Simulation summary

According to DFT-r2SCAN, GdGaO2 (gadolinium gallium oxide) (R-3m) has a unit-cell volume (hexagonal axes) of 417.8 Å³ and a number of formula units Z of 6.
According to DFT-PBEsol, C1 Si3 (P-4m2) has a unit cell volume of 58.23 Å³ and a number of atoms in the cell of 4.
At the DFT-r2SCAN level, Zr3Co3Sb4 (zirconium cobalt antimonide) (Fdd2) shows a unit cell volume (80 atoms) of 1518 Å³ and a volume per atom of 18.98 Å³.
At the DFT-PBE level, beta-silicon nitride shows a unit cell volume (Z = 2) of 148.9 Å³.
According to DFT (LDA), Hf2 Se3 Te3 Zr1 (P31m) has a unit cell volume (Z = 1) of 231.2 Å³.
At the DFT-PBEsol level, RbCsSc2Te4 (rubidium cesium scandium telluride) (P-6m2) shows a volume of the conventional unit cell of 268.5 Å³, a number of formula units Z of 1 and a volume per atom of 33.57 Å³.
According to r2SCAN+rVV10, Na2CuGaP2 (sodium copper gallium phosphide) (Ibam) has a volume of the conventional unit cell (Z = 4) of 428.9 Å³.
According to r2SCAN+rVV10, F3 O2 Os1 (Pc) has a cell volume (24 atoms) of 307.7 Å³.
At the DFT-PBEsol level, Cs3LuBr6 (cesium lutetium bromide) (Fm-3m) shows a unit cell volume of 1760 Å³ and a number of formula units Z of 4.
At the DFT-PBEsol level, Ca1 O8 Sb2 Sn1 (Cmmm) (remark: doubtful: it relaxed to a cell whose proportions differ from the given one's by over 8%) shows a unit cell volume (24 atoms) of 300.5 Å³ and a volume per atom of 12.52 Å³.
At the DFT-PBEsol level, Ca2NH (P-3m1) shows a unit-cell volume (4 atoms) of 62.98 Å³ and a volume per atom of 15.74 Å³.
According to OFR2, osmium sesquisilicide (Pbcn) has a unit cell volume (Z = 8) of 559.2 Å³.